NpCl$_{4}$ [I4$_{1}$/amd, No. 141]
functional: r²SCAN+U
nearest neighbours (Np–Cl): 2.65 Å

In$_{2}$Te$_{3}$ [I4$_{1}$md, No. 109], missing Te atom, crystallographic site 8b, atomic coordinates (0, 0.24, 0.23)
functional: r²SCAN+rVV10 with HSE06 band edges
zero phonon line (hole capture at charge -1): 1.24 eV
relaxation energy (hole capture at charge -1): 0.56 eV
mean phonon energy (hole capture at charge -1): 9 meV
lower bound on the Huang Rhys factor (hole capture at charge -1): 63.2
classical barrier to nonradiative capture (hole capture at charge -1): 0.20 eV
emission peak if radiative (hole capture at charge -1): 0.68 eV